DFT results

Within r²SCAN, monazite-type plutonium(III) phosphate is found to have a volume of the unit cell of 295.7 Å³, a number of atoms in the cell of 24 and a volume per atom of 12.32 Å³.

MoGeAs in P3_212, no. 153 was studied in HSE, where its volume of the unit cell equals 138.3 Å³ and its number of atoms in the cell equals 9.

La2PdAuO6 in R-3, no. 148 was studied in GGA-PBEsol, where its volume of the unit cell (hexagonal axes, Z = 3) equals 395.0 Å³ and its volume per atom equals 13.17 Å³.

L10 NiCu in P4/mmm was studied in GGA-PBEsol, where its volume of the unit cell equals 21.54 Å³ and its number of formula units Z equals 1.

Within GGA-PBEsol, zinc-blende indium phosphide is found to have a volume of the unit cell of 203.2 Å³ and a number of atoms in the cell of 8.

AgCl in P63mc was studied in MACE-MPA-0+D3(BJ) (machine-learned potential), where its volume of the unit cell equals 107.0 Å³ and its number of formula units Z equals 2.

Within HSE, KAl3GeAs2 in Ama2, no. 40 is found to have a volume of the unit cell of 709.2 Å³ and a number of formula units Z of 4.

Within r²SCAN, YPdAs2 in P4/nmm, no. 129 is found to have a volume of the unit cell of 157.0 Å³, a number of formula units Z of 2 and a volume per atom of 19.63 Å³.

K2TaSbO6 in P4/mmm, no. 123 was studied in PET-MAD-S 1.6 (machine-learned potential), where its volume of the unit cell (10 atoms) equals 126.3 Å³.

Within r²SCAN, CaCuIn2 in Cmcm, no. 63 is found to have a volume of the unit cell of 353.1 Å³ and a number of atoms in the cell of 16.

Within vdW-DF3-opt2, BaAlGaO4 in P1 is found to have a volume of the unit cell (Z = 2) of 216.7 Å³.

SnGePb4 in P3m1, no. 156 was studied in vdW-DF3-opt2, where its volume of the unit cell equals 448.7 Å³, its number of formula units Z equals 2 and its volume per atom equals 37.39 Å³.

AcMnSi in I4_1md, no. 109 was studied in r²SCAN, where its volume of the unit cell (12 atoms) equals 304.4 Å³.

RhCu2Zn3 in P4/mmm, no. 123 was studied in r²SCAN, where its volume of the unit cell equals 76.55 Å³, its number of formula units Z equals 1 and its volume per atom equals 12.76 Å³.

InSbTe4 in C2/m, no. 12 was studied in GGA-PBEsol, where its volume of the unit cell (Z = 2) equals 360.6 Å³.

Within HSE, Ir2SiO6 in Cmmm is found to have a volume of the unit cell of 348.1 Å³ and a number of atoms in the cell of 36.

Within r²SCAN, TiMo2In in P4mm, no. 99 is found to have a volume of the unit cell (Z = 1) of 68.12 Å³.

AcCrPuO6 in P-31c was studied in r²SCAN, where its volume of the unit cell equals 266.4 Å³ and its number of formula units Z equals 2.

Within PET-OMat-S (machine-learned potential), Ni3PtSi4 in Pm, no. 6 is found to have a volume of the unit cell (Z = 1) of 103.7 Å³.

Within Stillinger-Weber (force field), wurtzite CdTe in P63mc is found to have a volume of the unit cell of 135.9 Å³ and a number of formula units Z of 2.

CsBr2 in C2/m, no. 12 was studied in PET-OMat-S (machine-learned potential), where its volume of the unit cell (12 atoms) equals 581.3 Å³.

Within r²SCAN, Ti3Mo4 in I4/mmm, no. 139 is found to have a volume of the unit cell (Z = 2) of 223.6 Å³ and a volume per atom of 15.97 Å³.

Ca2Pt6Ge in C2/m, no. 12 was studied in r²SCAN, where its volume of the unit cell equals 324.5 Å³ and its number of atoms in the cell equals 18.

Within MACE-MPA-0 (machine-learned potential), Al2Ti in Immm (remark: doubtful: it relaxed to a cell whose proportions differ from the given one's by over 8%) is found to have a volume of the unit cell of 96.93 Å³ and a number of formula units Z of 2.

BeZnTe2 in Pmc21 was studied in PET-OMat-S+D3(BJ) (machine-learned potential), where its volume of the unit cell equals 198.7 Å³ and its number of atoms in the cell equals 8.

Within SevenNet-l3i5 (machine-learned potential), HfTa2SiC3 in R3m is found to have a volume of the unit cell (hexagonal axes) of 255.0 Å³ and a number of atoms in the cell of 21.

B2 MgLa was studied in DFT-LDA, where its volume of the unit cell equals 57.46 Å³ and its number of formula units Z equals 1.

Cs2AgF3 in Immm, no. 71 was studied in r2SCAN+SOC, where its volume of the unit cell equals 267.0 Å³ and its number of atoms in the cell equals 12.

Y8Sb3Te4 in C2/m, no. 12 was studied in r2SCAN+rVV10, where its volume of the unit cell equals 905.7 Å³ and its number of formula units Z equals 2.

face-centered cubic titanium was studied in GGA-PBEsol, where its volume of the unit cell (4 atoms) equals 66.76 Å³.

Within HSE06+D3(BJ), AlBiSe in P2_1/m, no. 11 is found to have a volume of the unit cell (Z = 2) of 164.9 Å³.

Within GGA-PBEsol, indium(I) sulfide (In2S) in Pn-3m, no. 224 is found to have a volume of the unit cell of 248.0 Å³ and a number of formula units Z of 2.